DFT results

compound  symmetry  case  functional  result
Rh6B2Sn3Bi2  P-62m  neutral Bi vacancy, 26-atom cell  r2SCAN+SOC  near-Fermi-level density of states (DOS, window half-width ≈ 0.4 eV) 0.379 states/eV per atom
Y$_6$As$_2$PTe$_3$  P$\bar{1}$  neutral vacant yttrium site (next to 2 As, 1 P and 3 Te), 36-atom cell  r2SCAN meta-GGA  near-Fermi-level density of states (DOS, window half-width ≈ 0.4 eV) 0.310 states/eV per atom
Zr$_4$In$_2$AlGa  Cmmm  +2% biaxial strain in the (001) plane  r2SCAN-L  near-Fermi-level density of states (DOS, window half-width ≈ 0.4 eV) 0.670 states/eV per atom
MnFeCo$_2$  P4/mmm  nickel replacing iron, 12.5% Ni  r2SCAN meta-GGA  near-Fermi-level density of states (DOS, window half-width ≈ 0.4 eV) 0.526 states/eV per atom; spin polarization near the Fermi level 2.41 %; M$_{tot}$ per cell 71.61 μ_B; highest spin magnetic moment among all atomic sites 3.213 μ_B
Cr$_3$MnSe$_8$  R$\bar{3}$m  -3% biaxial strain in the (0001) plane  rev-vdW-DF2  near-Fermi-level density of states (DOS, window half-width ≈ 0.4 eV) 0.604 states/eV per atom; spin polarization near the Fermi level 58.58 %; highest spin magnetic moment among all atomic sites 2.864 μ_B; strain energy 11.44 meV per atom; mean biaxial stress (tension positive) -3.063 GPa
TiCoRhSi  Cmmm  +1% biaxial strain in the (001) plane  r2SCAN meta-GGA  near-Fermi-level density of states (DOS, window half-width ≈ 0.4 eV) 0.589 states/eV per atom; strain energy 3.320 meV per atom; mean biaxial stress (tension positive) 4.481 GPa
La$_4$PtSeS$_2$  Imma  -  GGA-PBEsol  near-Fermi-level density of states (DOS, window half-width ≈ 0.4 eV) 0.645 states/eV per atom
1T-NbTe$_2$  -  -  SCAN  near-Fermi-level density of states (DOS, window half-width ≈ 0.4 eV) 0.571 states/eV per atom